Calculated properties

With HSE06, we obtain for orthorhombic CaO (space group Cmcm, orthorhombic) a magnetic moment of 0.00 μB/formula unit.
Calculations on CaMn16O32 (space group Pm) with r2SCAN+U yield a magnetic moment of 0.00 μB/formula unit.
With HSE06+D3, we obtain for hexagonal Rh<sub>3</sub>Th<sub>7</sub> (space group P6<sub>3</sub>mc, hexagonal) a magnetic moment of 0.00 μB/formula unit.
Calculations on tetragonal Fe<sub>5</sub>MnPtRh (space group P4mm, tetragonal) with r2SCAN yield a magnetic moment of 19.56 μB/formula unit.
Calculations on tetragonal FeMn<sub>4</sub>Ni (space group P4/mmm, tetragonal) with r2SCAN yield a magnetic moment of 0.82 μB/formula unit.
With r2SCAN, we obtain for orthorhombic CaCr<sub>6</sub>Sn (space group Pmma, orthorhombic) a magnetic moment of 0.00 μB/formula unit.
With r2SCAN, we obtain for tetragonal Co<sub>5</sub>Pt (space group P4/mmm, tetragonal) a magnetic moment of 10.16 μB/formula unit.
Calculations on paraelectric hexagonal MnO<sub>3</sub>Y with revTPSS (remark: other calculations of this phase find no net moment) yield a magnetic moment of 4.0 μB/formula unit.
With r2SCAN, we obtain for tetragonal Cd<sub>4</sub>STe<sub>3</sub> (space group I-42m, tetragonal) a magnetic moment of 0.00 μB/formula unit.
Calculations on Ca2PaSi6 (space group P-3m1) with PBEsol yield a magnetic moment of 0.00 μB/formula unit.
Calculations on Ga<sub>5</sub>Lu<sub>3</sub>O<sub>12</sub> garnet with r2SCAN yield a magnetic moment of 0.00 μB/formula unit.
With r2SCAN, we obtain for tetragonal Ba<sub>3</sub>O<sub>7</sub>Ti<sub>2</sub> (space group I4/mmm, tetragonal) a magnetic moment of 0.00 μB/formula unit.
With HSEsol, we obtain for CaMg24Zn7Te32 (space group P-43m) a magnetic moment of 0.00 μB/formula unit.
Calculations on tetragonal Co<sub>5</sub>FePt<sub>2</sub> (space group P4/mmm, tetragonal) with r2SCAN yield a magnetic moment of 13.6 μB/formula unit.
Calculations on Sc6Ni2Ge (space group Immm) with r2SCAN yield a magnetic moment of 0.00 μB/formula unit.
With LDA, we obtain for cubic Co<sub>3</sub>Fe<sub>4</sub>Ni (space group Im-3m, cubic) a magnetic moment of 16.22 μB/formula unit.
Calculations on tetragonal Co<sub>4</sub>InMn<sub>2</sub>Zn (space group P4/mmm, tetragonal) with HSE03 (remark: another spin order may be lower) yield a magnetic moment of 13.93 μB/formula unit.
With HSE06, we obtain for tetragonal Li<sub>11</sub>Na<sub>4</sub>Nb<sub>5</sub>O<sub>20</sub> (space group I-4, tetragonal) a magnetic moment of 0.00 μB/formula unit.
Calculations on tetragonal AlSi<sub>2</sub>Tc<sub>2</sub> (space group I4/mmm, tetragonal) with PBE yield a magnetic moment of 0.00 μB/formula unit.
With r2SCAN, we obtain for O3-NaO<sub>2</sub>Sc a magnetic moment of 0.00 μB/formula unit.
With r2SCAN+rVV10, we obtain for triclinic Nb<sub>2</sub>Te<sub>9</sub> (space group P-1, triclinic) a magnetic moment of 0.00 μB/formula unit.
Calculations on monoclinic AgAu<sub>2</sub>O<sub>4</sub>V (space group C2/c, monoclinic) with PBE+U yield a magnetic moment of 0.00 μB/formula unit.
Calculations on trigonal F<sub>4</sub>NaNd (space group P3, trigonal) with r2SCAN0 (remark: 4f moments left out) yield a magnetic moment of 0.00 μB/formula unit.
With r2SCAN+rVV10, we obtain for InTaSe2 (space group P-6m2) a magnetic moment of 0.00 μB/formula unit.
Calculations on tetragonal BiNS<sub>2</sub>U<sub>2</sub> (space group P-4m2, tetragonal) with rVV10 (remark: another spin order may be lower) yield a magnetic moment of 5.26 μB/formula unit.
Calculations on triclinic AuBi<sub>24</sub>S<sub>48</sub>Sb<sub>7</sub> (space group P1, triclinic) with r2SCAN+rVV10 yield a magnetic moment of 0.00 μB/formula unit.
With r2SCAN+rVV10, we obtain for tetragonal CoLi<sub>2</sub>S<sub>2</sub> (space group P4<sub>2</sub>/nmc, tetragonal) a magnetic moment of 0.00 μB/formula unit.
Calculations on cubic CrIrMn<sub>2</sub> (space group Fm-3m, cubic) with rSCAN (remark: doubtful: the run may have ended in a false, metastable or unconverged electronic or spin state; another spin order may be lower) yield a magnetic moment of 11.19 μB/formula unit.
Calculations on TiMn3C (space group P4/nmm) with r2SCAN yield a magnetic moment of 0.00 μB/formula unit.
With r2SCAN, we obtain for USb2 (space group Pa-3) (remark: another spin order may be lower) a magnetic moment of 2.00 μB/formula unit.
Calculations on monoclinic CaIr<sub>2</sub>O<sub>5</sub> (space group P2/m, monoclinic) with r2SCAN yield a magnetic moment of 0.05 μB/formula unit.
With r2SCAN+rVV10, we obtain for WReS2Te2 (space group Pm) a magnetic moment of 0.20 μB/formula unit.